First-principles data

Calculations on BaRh2(SeO3)4 (P2/c) with r²SCAN yield an average Bader volume per Ba atom of 24.5 Å^3, an average Bader volume per Rh atom of 12.0 Å^3, an average Bader volume per Se atom of 15.5 Å^3 and an average Bader volume per O atom of 13.7 Å^3. Calculations on hexagonal SnPtY (P6₃mc) with PBEsol yield a wavenumber of the lowest-lying optical phonon at the Brillouin zone centre (negative if imaginary) of 56.07 cm^-1. Calculations on A-type europium(III) oxide (P3̄m1) (for T = 600 K) with r²SCAN yield a third-order force as a percentage of the second-order force for classical thermal displacements of 22, a percentage contribution of four-phonon processes to the scattering of heat-carrying phonons of 14 and a tunnelling contribution as a percentage of thermal conductivity of 10. Calculations on trigonal ordered Ba₀.₅Sr₀.₅PtAs (P3̄m1) with r²SCAN yield a volume of 24.9 Å^3/atom. Calculations on N in place of Ge at the interface of NiGe(001) on Ge(001) (1.03×10¹⁴ per cm²) with r²SCAN (remark: another sort of site lies lower; the Fermi level reaches a band edge; an idealized interface; this method failed its lab check) yield a ΔSBH for electrons (doped − undoped) of -0.08 eV. With r2SCAN+rVV10 with HSE06 band edges, we obtain for S_Te in orthorhombic Sc₂TeS₂ (Immm) (growth conditions most conducive to defect formation) a defect formation energy ΔH_D,q (q = 0, E_F = E_V) of 0.38 eV. Calculations on cubic InCuTl₂F₆ (Fm3̄m) with r²SCAN yield a density of states effective mass for electrons of 1.7 m_0, a N_c at 300 K of 5.7e+19 per cm³, a ΔE to next CB of 0.97 eV, a hole effective mass of 6.0 m_0, a density of states effective mass of holes of 20 m_0 and an effective valence band density of states (300 K) of 2.2e+21 per cm³. With r²SCAN, we obtain for CdZrZn2 (P4/mmm) a mass density of 7.755 g/cm3, a ⟨d_NN⟩ of 2.866 Å, a cell parameter a of 3.088 Å, a c lattice constant of 7.508 Å and an average Cd-site bond length (12 nearest neighbors) of 2.931 Å. With r²SCAN, we obtain for tetragonal ordered Hg₀.₂Cd₀.₈O (I4/m) a Fermi velocity (RMS average) of 2.70 10⁵ m/s, a Drude plasma frequency for E ∥ a of 1.02 eV, a plasma frequency along the b axis of 1.02 eV and a Drude plasma frequency for E ∥ c of 1.20 eV. With PBEsol, we obtain for Hg3S2Se (P63mc) a wavenumber of the lowest-lying optical phonon at the Brillouin zone centre (negative if imaginary) of 16.17 cm^-1, a direction-averaged lattice contribution to the thermal conductivity at 300 K of 0.839 W/(m·K), a κ_L along the c axis at 300 K of 0.794 W/(m·K) and an average lattice thermal conductivity of the isotopically pure crystal at 300 K of 0.841 W/(m·K). Calculations on monoclinic Ir₂Ni₃Fe₂ (C2/m) with r²SCAN yield a single-crystal elastic constant C11 of 366 GPa, a single-crystal elastic constant C12 of 192 GPa, a single-crystal elastic constant C13 of 149 GPa, a single-crystal elastic constant C22 of 312 GPa, a single-crystal elastic constant C23 of 199 GPa and a single-crystal elastic constant C33 of 360 GPa. With r²SCAN, we obtain for LiLaSbH (P4/nmm) a band gap E_g neglecting spin-orbit coupling (r2SCAN) of 0.40 eV. Calculations on tetragonal Ag₂Pt₅Fe (I4/mmm) with r²SCAN yield an interband imaginary permittivity ε″ at 3 eV of 13 and an interband imaginary permittivity ε″ at 5 eV of 5.0. Calculations on hexagonal ZnSrSi (P6̄m2) with PBEsol yield a Debye temperature derived from elastic moduli of 350.9 K. Calculations on orthorhombic Mn₂Sr₃N₄ (Pnna) with r²SCAN yield a single-crystal elastic constant C11 of 173 GPa, a single-crystal elastic constant C12 of 50.7 GPa, a single-crystal elastic constant C13 of 64.8 GPa, a single-crystal elastic constant C22 of 182 GPa, a single-crystal elastic constant C23 of 28.3 GPa and a single-crystal elastic constant C33 of 157 GPa. With PET-OMAD-S (machine-learned potential), we obtain for monoclinic Ca₆Se₃TeS₂ (C2/m) an E_f of -2.02 eV per atom. Calculations on ZrTiC (R3m) with r²SCAN yield a mass density of 5.401 g/cm3, a ⟨d_NN⟩ of 2.176 Å, a cell parameter a of 6.424 Å, a c lattice constant of 15.60 Å and an average Zr-site bond length (3 nearest neighbors) of 2.289 Å. With HSE06, we obtain for Hf3ZrAu4Al4 (Imm2) (remark: doubtful: the reference from which the result counts may be unsound) an enthalpy of mixing ΔH_mix from the P6̄m2 end members ZrAuAl and HfAuAl of -16.25 meV per atom. With r2SCAN+rVV10, we obtain for monoclinic RuLa₆Te₅ (C2/m) a Ru-site V_zz of -0.66 ×10²¹ V/m², an EFG asymmetry parameter η at the Ru site of 0.50, a modulus of the ruthenium nuclear quadrupole coupling e²Qq/h of 7.30 MHz and a position of the highest-frequency peak in the ruthenium NQR spectrum of 2.10 MHz. With HSE06, we obtain for triclinic Au₂AgF₁₂ (P1̄) a max. abs. magnetic moment per Ag atom (within atomic spheres) of 0.65 Bohr magnetons. With r2SCAN+rVV10, we obtain for CsAgCmSe3 (Cmcm) a partial DOS of Ag 4d states at E_F per eV and Ag atom of 0.40, a Cm-6d N(E_F) in states per eV per Cm atom of 0.097, a Cm-5f N(E_F) in states per eV per Cm atom of 0.18 and a partial DOS of Se 4p states at E_F per eV and Se atom of 0.87. With PET-OMat-S (machine-learned potential), we obtain for cubic Ni₇Co (Fm3̄m) (keeping the CoIr₇ lattice) (remark: without LO-TO splitting) a highest phonon wavenumber at q = 0 (without LO–TO splitting) of 121 cm^-1. Calculations on tetragonal Mn₃Ba₂As₂O₂ (I4/mmm) with r²SCAN yield a single-crystal elastic constant C11 of 130 GPa, a single-crystal elastic constant C12 of 44.8 GPa, a single-crystal elastic constant C13 of 37.9 GPa, a single-crystal elastic constant C33 of 84.4 GPa, a single-crystal elastic constant C44 of 47.6 GPa and a single-crystal elastic constant C66 of 57.5 GPa. With r²SCAN, we obtain for trigonal Sn₂Nb₃ZrC₂ (P3m1) a position of the reflectivity dip of 530 nm and a reflectivity at the dip of 44 %.